Simulation summary

At the r2SCAN+rVV10 level, Cs3Tl2NpSe6 (C2/m) shows a magnetic moment per formula unit of 3.36 μB. According to HSE06, SrRuNi3O8 (R-3m) (remark: another spin order may be lower) has a magnetic moment per formula unit of 6.00 μB. At the r2SCAN level, cubic perovskite CaZrO3 shows a magnetic moment per formula unit of 0.00 μB. At the r2SCAN level, ThNiSn (Pnma) shows a magnetic moment per formula unit of 0.00 μB. According to PBE, LuCo9Ge2 (I4_1/amd) (remark: another spin order may be lower) has a magnetic moment per formula unit of 10.04 μB. According to r2SCAN, Hf7Ir(P2O7)8 (P1) (remark: the magnetic order is undecided) has a magnetic moment per formula unit of 1.00 μB. According to PBEsol, CoNi2 (I4/mmm) has a magnetic moment per formula unit of 2.96 μB. At the r2SCAN+U level, KZn2NpCl8 (R-3) shows a magnetic moment per formula unit of 4.00 μB. According to r2SCAN, ScTi2Ru3 (P-3m1) has a magnetic moment per formula unit of 0.00 μB. According to r2SCAN, HfMnHg4 (P4/nmm) has a magnetic moment per formula unit of 0.00 μB. According to BEEF-vdW, FeOI (P2/c) has a magnetic moment per formula unit of 0.00 μB. At the PBEsol level, PdNi (P4/nmm) shows a magnetic moment per formula unit of 0.99 μB. According to r2SCAN, A15 Cr3Ga (Pm-3n) (remark: in its own antiferromagnetic order) has a magnetic moment per formula unit of 0.00 μB. At the r2SCAN+U level, CoV3O8 (Iba2) (remark: the magnetic order is undecided) shows a magnetic moment per formula unit of 0.00 μB. At the vdW-DF2 level, MnAg7AuCu2 (Cm) (remark: another spin order may be lower) shows a magnetic moment per formula unit of 3.91 μB. According to r2SCAN+rVV10, CrSbSe4 (C2/m) has a magnetic moment per formula unit of 0.00 μB.